Simulation summary

| Compound | Symmetry | Functional | Formation enthalpy [eV/atom] |
|---|---|---|---|
| K2SrTiO4 | Pmn21 | r2SCAN | -2.68 |